| crystal | symmetry | case | functional | V/N [Å3/atom] |
|---|---|---|---|---|
| ScRh4Sn6 | I-42m | - | r²SCAN | 21 |
| chalcopyrite CuBSe2 | I-42d | - | PET-OMat-S (machine-learned potential) | 17 |
| La2O2(O2) | C2/m | - | r²SCAN | 15 |
| barium yttrium lithium sulfide (BaYLiS3) | P21/m | - | HSE06 | 25 |
| lanthanum magnesium nitride (La3MgN3) | P4/mmm | - | r²SCAN | 19 |
| Ga5As3Se3 | Pmm2 | - | r²SCAN | 24 |
| MnPd4 | P-1 | -0.5% uniaxial strain along [010] | PBEsol | 14 |
| Be3SeS2 | Cc | - | HSE06 | 15 |